formula; symmetry; system; theory; result
CaCu2S2; #164; F(S); r2SCAN with HSE06 band edges; "ZPL for capture of a valence-band hole (initial charge state -1) 1.54 eV; reorganisation energy λ for hole capture by a centre of charge -1 0.51 eV; average vibrational quantum for hole capture by a center of charge -1 21 meV; lower bound on the HR factor for hole capture at charge -1 24.0; classical barrier ΔEb for non-radiative hole capture in the -1 charge state 0.51 eV; emission peak energy for radiative hole capture in charge state -1 1.02 eV"
Ag4NiF7; #2; -; r2SCAN+U; E_f -1.47 eV per atom
Fd-3m C(110) on P21/c As2Se3(010), fit 2; -; -; r2SCAN+rVV10; shortest nearest-neighbor distance across the interface 2.02 Å
Ba2UCuO6; I4/m; -; DFT-PBEsol; net magnetic moment μ 0.10 Bohr magnetons per atom